DFT results

Task: estimate the Boltzmann equation in the hybrid HSE06 result for CuO2Y in Pnnm (temperature: 300).
Answer: average lattice thermal conductivity at 300 K (HSE06) 5.8 W/(m K), lowest directional lattice thermal conductivity at 300 K from the Boltzmann transport equation with HSE06 4.92 W/(m K), κL anisotropy (max/min) at 300 K from the HSE06 phonon BTE 1.30, average phonon linewidth-to-frequency ratio at 300 K from the Boltzmann transport equation with HSE06 3.04 % and HSE06 BTE fraction of phonon thermal conductivity arising from intermode tunneling at 300 K 4.69 %

Q: What does Boltzmann equation in the hybrid HSE06 give for gallium(III) phosphide (temperature: 300)?
A: The average lattice thermal conductivity at 300 K (HSE06) is 106.8 W/(m K), the lowest directional lattice thermal conductivity at 300 K from the Boltzmann transport equation with HSE06 is 106.84 W/(m K), the κL anisotropy (max/min) at 300 K from the HSE06 phonon BTE is 1.00, the average phonon linewidth-to-frequency ratio at 300 K from the Boltzmann transport equation with HSE06 is 0.56 % and the HSE06 BTE fraction of phonon thermal conductivity arising from intermode tunneling at 300 K is 0.38 %.
Measurements on it find a thermal conductivity of 75.2 W/(m K) (cubic, 298 K).